DFT results

Task: estimate the HSE06 hybrid DFT result for Sm₃CuSnS₇ in P6₃ (remark: 4f levels left out).
Answer: calculated band gap 2.7 eV